* Ag2Mg3I8 [#12]: r2SCAN+rVV10 n(Ag 4d) per atom summed over filled states 9.9, occupied Ag 4d band center relative to the valence band maximum -2.78 eV, n(I 5p) per atom summed over filled states 5.6, occupied I 5p band center relative to the valence band maximum -1.83 eV
* Tl4AtBr3 [#65]: r2SCAN+rVV10 n(Tl 6s) per atom summed over filled states 2.0, occupied Tl 6s band center relative to the valence band maximum -4.25 eV, n(Tl 6p) per atom summed over filled states 0.9, n(At 6p) per atom summed over filled states 5.1, occupied At 6p band center relative to the valence band maximum -1.59 eV, n(Br 4p) per atom summed over filled states 5.4
* Cs2RbPuO5 [#71]: r2SCAN+U n(Pu 5f) per atom summed over filled states 4.8, occupied Pu 5f band center relative to the valence band maximum -1.81 eV, n(O 2p) per atom summed over filled states 4.7, occupied O 2p band center relative to the valence band maximum -1.92 eV
* Au7In2Ga2 [C2/m]: r2SCAN n(Au 5d) per atom summed over filled states 9.6, centroid of the occupied Au 5d PDOS (EF = 0) -4.80 eV, n(In 5s) per atom summed over filled states 1.4, centroid of the occupied In 5s PDOS (EF = 0) -5.65 eV, n(In 5p) per atom summed over filled states 2.1, centroid of the occupied In 5p PDOS (EF = 0) -3.86 eV
* PuMgRuRh [#216]: r2SCAN n(Rh 4d) per atom summed over filled states 8.3, centroid of the occupied Rh 4d PDOS (EF = 0) -2.85 eV
* Ba2PN3 [#63]: r2SCAN n(Ba 5p) per atom summed over filled states 5.9, occupied Ba 5p band center relative to the valence band maximum -12.50 eV, n(P 3p) per atom summed over filled states 1.4, occupied P 3p band center relative to the valence band maximum -5.83 eV, n(N 2p) per atom summed over filled states 4.5, occupied N 2p band center relative to the valence band maximum -2.47 eV
* Zr2TiRu5B2 [#127]: r2SCAN n(Zr 4d) per atom summed over filled states 2.9, centroid of the occupied Zr 4d PDOS (EF = 0) -2.54 eV, n(Ti 3d) per atom summed over filled states 2.7, centroid of the occupied Ti 3d PDOS (EF = 0) -2.03 eV, n(Ru 4d) per atom summed over filled states 7.3, centroid of the occupied Ru 4d PDOS (EF = 0) -2.53 eV
* YPTeS3 [#2]: r2SCAN+rVV10 n(S 3p) per atom summed over filled states 4.6, occupied S 3p band center relative to the valence band maximum -3.38 eV
* La3Pd3Ge8 [C2/m]: r2SCAN n(La 5d) per atom summed over filled states 2.1, centroid of the occupied La 5d PDOS (EF = 0) -2.78 eV, n(La 4f) per atom summed over filled states 0.2, centroid of the occupied La 4f PDOS (EF = 0) -1.58 eV, n(Pd 4d) per atom summed over filled states 9.2, centroid of the occupied Pd 4d PDOS (EF = 0) -3.65 eV
* Ca2PbHgCl8 [#10]: r2SCAN+rVV10 n(Pb 6s) per atom summed over filled states 2.0, occupied Pb 6s band center relative to the valence band maximum -5.73 eV, n(Pb 6p) per atom summed over filled states 1.2, n(Hg 5d) per atom summed over filled states 10, occupied Hg 5d band center relative to the valence band maximum -5.34 eV, n(Cl 3p) per atom summed over filled states 5.7
* MgZnPo2 [#122]: r2SCAN+rVV10 n(Zn 3d) per atom summed over filled states 10, occupied Zn 3d band center relative to the valence band maximum -6.74 eV, n(Po 6p) per atom summed over filled states 5.1, occupied Po 6p band center relative to the valence band maximum -1.90 eV
* K2N3 [#43]: r2SCAN+rVV10 n(K 3p) per atom summed over filled states 6.0, centroid of the occupied K 3p PDOS (EF = 0) -16.04 eV, n(N 2p) per atom summed over filled states 3.3, centroid of the occupied N 2p PDOS (EF = 0) -7.50 eV
* Eu2CoAl4Ge2 [#139]: r2SCAN n(Al 3p) per atom summed over filled states 2.0, centroid of the occupied Al 3p PDOS (EF = 0) -3.63 eV, n(Ge 4s) per atom summed over filled states 1.2, centroid of the occupied Ge 4s PDOS (EF = 0) -8.44 eV, n(Ge 4p) per atom summed over filled states 2.9, centroid of the occupied Ge 4p PDOS (EF = 0) -2.56 eV
* BaPtBi [#187]: r2SCAN+rVV10 n(Ba 5p) per atom summed over filled states 6.0, centroid of the occupied Ba 5p PDOS (EF = 0) -13.39 eV, n(Pt 5d) per atom summed over filled states 9.3, centroid of the occupied Pt 5d PDOS (EF = 0) -2.51 eV, n(Bi 6s) per atom summed over filled states 1.8, centroid of the occupied Bi 6s PDOS (EF = 0) -10.82 eV
* antiperovskite La3AlC: r2SCAN n(La 5d) per atom summed over filled states 2.0, n(La 4f) per atom summed over filled states 0.2, centroid of the occupied La 4f PDOS (EF = 0) -1.13 eV, n(Al 3p) per atom summed over filled states 2.4, centroid of the occupied Al 3p PDOS (EF = 0) -0.78 eV, n(C 2p) per atom summed over filled states 3.1
* C24H30N6O6S2 [#2]: r2SCAN+rVV10 n(C 2p) per atom summed over filled states 2.8, occupied C 2p band center relative to the valence band maximum -5.03 eV, n(H 1s) per atom summed over filled states 0.6, occupied H 1s band center relative to the valence band maximum -6.68 eV, n(O 2p) per atom summed over filled states 4.9, occupied O 2p band center relative to the valence band maximum -3.93 eV
* CrFeSi2 [P21]: r2SCAN n(Cr 3d) per atom summed over filled states 5.4, centroid of the occupied Cr 3d PDOS (EF = 0) -2.28 eV, n(Fe 3d) per atom summed over filled states 7.0, centroid of the occupied Fe 3d PDOS (EF = 0) -2.32 eV, n(Si 3p) per atom summed over filled states 2.8, centroid of the occupied Si 3p PDOS (EF = 0) -4.71 eV
* Ba2ZnBi2 [#36]: r2SCAN+rVV10 n(Ba 5p) per atom summed over filled states 6.0, occupied Ba 5p band center relative to the valence band maximum -13.81 eV, n(Zn 3d) per atom summed over filled states 10, occupied Zn 3d band center relative to the valence band maximum -7.25 eV, n(Bi 6s) per atom summed over filled states 1.8, occupied Bi 6s band center relative to the valence band maximum -10.26 eV
* CaZrNi2As2 [#194]: r2SCAN n(As 4p) per atom summed over filled states 4.2, centroid of the occupied As 4p PDOS (EF = 0) -3.85 eV
* YTaFe4 [F-43m]: r2SCAN n(Y 4d) per atom summed over filled states 2.5, centroid of the occupied Y 4d PDOS (EF = 0) -2.49 eV, n(Ta 5d) per atom summed over filled states 3.9, centroid of the occupied Ta 5d PDOS (EF = 0) -2.33 eV, n(Fe 3d) per atom summed over filled states 6.7, centroid of the occupied Fe 3d PDOS (EF = 0) -2.53 eV
* TiVO3 [#148]: r2SCAN+U n(Ti 3d) per atom summed over filled states 2.0, occupied Ti 3d band center relative to the valence band maximum -5.58 eV, n(V 3d) per atom summed over filled states 3.4, occupied V 3d band center relative to the valence band maximum -1.43 eV, n(O 2p) per atom summed over filled states 5.0, occupied O 2p band center relative to the valence band maximum -5.27 eV
* Al2O3 [P21/c]: r2SCAN n(Al 3p) per atom summed over filled states 0.7, occupied Al 3p band center relative to the valence band maximum -3.40 eV, n(O 2p) per atom summed over filled states 5.2, occupied O 2p band center relative to the valence band maximum -2.41 eV
* SrTeSe2 [Pm]: r2SCAN+rVV10 n(Te 5s) per atom summed over filled states 1.9, occupied Te 5s band center relative to the valence band maximum -11.06 eV, n(Te 5p) per atom summed over filled states 3.8, occupied Te 5p band center relative to the valence band maximum -3.04 eV, n(Se 4p) per atom summed over filled states 4.8, occupied Se 4p band center relative to the valence band maximum -2.49 eV
* C13H5Cl4N2S [P-1]: r2SCAN+rVV10 n(C 2p) per atom summed over filled states 2.6, occupied C 2p band center relative to the valence band maximum -5.78 eV, n(H 1s) per atom summed over filled states 0.7, occupied H 1s band center relative to the valence band maximum -6.38 eV, n(N 2p) per atom summed over filled states 3.4, occupied N 2p band center relative to the valence band maximum -4.16 eV